DFT results

According to r²SCAN+rVV10 with HSE06 band edges, a Se vacancy defect (Vac(Se)) in Re6Se7I4 (space group No. 161) (Wyckoff position 18b (0.07, 0.37, 0.17), chemical potentials fixed by the host's decomposition products) has an energy of defect formation with the Fermi level at the gap centre of 1.78 eV. At the r²SCAN+rVV10 with HSE06 band edges level, O on P's site in SrCaP2 (space group P-62m) (site 2e at 0 0 0.19, in the growth that favours it most) shows an energy of defect formation with the Fermi level at the gap centre of 1.67 eV. According to r²SCAN+rVV10 with HSE06 band edges, a Te-on-Se antisite (Te(Se)) in Zn2TeSe (space group No. 115) (at the chemical potential limit most favorable to the defect) has an energy of defect formation with the Fermi level at the gap centre of -0.01 eV.